Computed values

Compound	Space group	Case	Theory	Remark	Result
Ga7BN8	Cm	Ga on the N site, site 4b, x/a = 0.08, y/b = 0.28, z/c = 0.53	HSE	further charges may be stable	(+/0) donor level above the valence band 2.30 eV; (+/0) donor level below the conduction band 1.12 eV; (0/−) acceptor level above the valence band 2.96 eV; (0/−) acceptor level below the conduction band 0.47 eV
Te2SeO7	Pmn21	H at an interstitial site	r2SCAN+rVV10 with HSE06 band edges	further charges may be stable	(+/−) transition level above the valence band 1.95 eV; (+/−) transition level below the conduction band 2.60 eV
CaWO4	I41/a	F on O's site	HSE	-	(+/0) donor level above the valence band 4.08 eV; (+/0) donor level below the conduction band 1.61 eV
SrCu2O2	I41/amd	Tm substituting for Sr	HSE	further charges may be stable; 4f levels left out	(+/−) transition level above the valence band 3.14 eV; (+/−) transition level below the conduction band 0.05 eV
ZnWO4	P2/c	Nb substituting for W	DD-RSH-CAM	-	(3+/0) transition level above the valence band 1.35 eV; (3+/0) transition level below the conduction band 4.14 eV; (0/−) acceptor level above the valence band 1.75 eV; (0/−) acceptor level below the conduction band 3.74 eV
KScO2	R-3m	Mg substituting for Sc	r2SCAN with HSE06 band edges	further charges may be stable	(0/−) acceptor level above the valence band 1.05 eV; (0/−) acceptor level below the conduction band 4.31 eV
wurtzite AlN	-	Ti at an interstitial site	DD-RSH-CAM	-	(+/0) donor level above the valence band 5.55 eV; (+/0) donor level below the conduction band 0.92 eV; (0/−) acceptor level above the valence band 6.46 eV; (0/−) acceptor level below the conduction band 0.01 eV
fergusonite YNbO4	C2/c	W substituting for Nb	HSE	-	(+/0) donor level above the valence band 3.83 eV; (+/0) donor level below the conduction band 1.41 eV; (0/−) acceptor level above the valence band 4.64 eV; (0/−) acceptor level below the conduction band 0.60 eV
MgZnS2	Pmc21	Mg on Zn's site	DD-RSH-CAM	further charges may be stable	(2+/0) transition level above the valence band 0.13 eV; (2+/0) transition level below the conduction band 4.67 eV
monoclinic HfO2	P21/c	W–vacancy defect pair (W_{Hf}–V_{O})	HSE	-	(+/0) donor level above the valence band 3.73 eV; (+/0) donor level below the conduction band 1.95 eV; (0/−) acceptor level above the valence band 4.65 eV; (0/−) acceptor level below the conduction band 1.03 eV; (−/2−) double acceptor level above the valence band 4.85 eV; (−/2−) double acceptor level below the conduction band 0.84 eV
In2O3 glass	-	N at an interstitial site, average over sites	HSE	this method failed its lab check; a learned potential made the glass; often metastable	(+/0) donor level above the valence band 2.44 eV; (+/0) donor level below the conduction band -0.34 eV; (0/−) acceptor level above the valence band 2.64 eV; (0/−) acceptor level below the conduction band -0.53 eV; (−/2−) double acceptor level above the valence band 2.88 eV; (−/2−) double acceptor level below the conduction band -0.77 eV
CuAu-ordered In0.5Al0.5As	P-4m2	As on the In site	HSE	further charges may be stable	(2+/+) double donor level above the valence band 0.44 eV; (2+/+) double donor level below the conduction band 1.09 eV; (+/0) donor level above the valence band 0.82 eV; (+/0) donor level below the conduction band 0.70 eV
Sr4As2O	I4/mmm	O self-interstitial	r2SCAN+rVV10 with HSE06 band edges	further charges may be stable	(0/2−) transition level above the valence band 0.76 eV; (0/2−) transition level below the conduction band 1.07 eV
ordered MoSe0.5S1.5	P3m1	F substituting for Se	HSE	further charges may be stable	(+/0) donor level above the valence band 0.60 eV; (+/0) donor level below the conduction band 0.57 eV
CdBeSe2	Pna21	N substituting for Se, on the 4a site, fractional coordinates 0.05, 0.6, 0.66	HSE	-	(+/−) transition level above the valence band 0.35 eV; (+/−) transition level below the conduction band 2.47 eV
alpha-Tb2S3	-	F substituting for S, multiplicity 4, Wyckoff letter c, fractional position 0.27, 0.25, 0.2	r2SCAN with HSE06 band edges	4f levels left out	(+/0) donor level above the valence band 1.30 eV; (+/0) donor level below the conduction band 0.02 eV